First-principles data

Task: estimate the r²SCAN result for YbPdGa2 in Cmcm.
Answer: highest lattice vibrational frequency 218 cm^-1, first moment of the normalized phonon density of states 121 cm^-1, Debye temperature from the mean phonon frequency 232 K, maximum phonon gap width Δω_max 17 cm^-1, zero-point energy 22.5 meV/atom and specific heat capacity at constant volume cV (T = 298 K) 0.231 J/(g K)

Q: What does r²SCAN give for Bi4Ir2O11 in P-1, triclinic (remark: may be too low, without LO-TO splitting)?
A: The highest lattice vibrational frequency is 819 cm^-1.

Task: estimate the r²SCAN result for InAl7N8 in Cm, monoclinic.
Answer: highest lattice vibrational frequency 882 cm^-1, maximum longitudinal phonon frequency at the Gamma point 882 cm^-1, first moment of the normalized phonon density of states 501 cm^-1, Debye temperature from the mean phonon frequency 962 K, maximum phonon gap width Δω_max 29 cm^-1 and zero-point energy 93.2 meV/atom

Task: estimate the r²SCAN result for Sc2Ti2O7 in C2/m, monoclinic.
Answer: highest lattice vibrational frequency 995 cm^-1, maximum longitudinal phonon frequency at the Gamma point 995 cm^-1, first moment of the normalized phonon density of states 387 cm^-1, Debye temperature from the mean phonon frequency 742 K, maximum phonon gap width Δω_max 14 cm^-1 and zero-point energy 72.0 meV/atom

Task: estimate the r²SCAN result for Cs3PO4 in Pnma, orthorhombic.
Answer: highest lattice vibrational frequency 1034 cm^-1, maximum longitudinal phonon frequency at the Gamma point 1034 cm^-1, first moment of the normalized phonon density of states 318 cm^-1, Debye temperature from the mean phonon frequency 609 K, maximum phonon gap width Δω_max 339 cm^-1 and zero-point energy 59.1 meV/atom

Q: What does r²SCAN give for Mn2TiSe4 in Cm, monoclinic (remark: may be too low, without LO-TO splitting)?
A: The highest lattice vibrational frequency is 289 cm^-1.

Q: What does r²SCAN+rVV10 give for Mg4Te3S in Pmm2?
A: The highest lattice vibrational frequency is 356 cm^-1, the maximum longitudinal phonon frequency at the Gamma point is 356 cm^-1, the first moment of the normalized phonon density of states is 180 cm^-1, the Debye temperature from the mean phonon frequency is 345 K, the maximum phonon gap width Δω_max is 17 cm^-1 and the zero-point energy is 33.5 meV/atom.

Task: estimate the r²SCAN+rVV10 result for CdAs2 in P4_12_12, tetragonal.
Answer: highest lattice vibrational frequency 269 cm^-1, first moment of the normalized phonon density of states 149 cm^-1, Debye temperature from the mean phonon frequency 286 K, maximum phonon gap width Δω_max 20 cm^-1, zero-point energy 27.7 meV/atom and specific heat capacity at constant volume cV (T = 298 K) 0.270 J/(g K)